DFT results

r2SCAN meta-GGA gives Ca2AgSbS4 [Fmm2] a hydrostatic pressure coefficient of the energy gap of -87.6 meV/GPa, a calculated band gap volume deformation potential of 4.51 eV, a calculated V(∂Eg^dir/∂V) of 4.51 eV and a modulus of hydrostatic compression of 51.4 GPa. DFT (PBEsol) gives ordered Ga0.125Al0.875N [Cmmm] (-1% (001) biaxial strain) a lowest zone-centre optic mode frequency (negative when imaginary) of 181.2 1/cm, an average lattice thermal conductivity at room temperature of 37.95 W m-1 K-1 and a mean phonon thermal conductivity κph at room temperature, excluding phonon-isotope scattering of 38.15 W m-1 K-1. r2SCAN meta-GGA gives Mg4In2Ga3 [C2/m] a compression modulus of 50 GPa. DFT (PBEsol) gives Mn3MoO6 [R-3] an average volume per atom of 10.7 A^3/atom.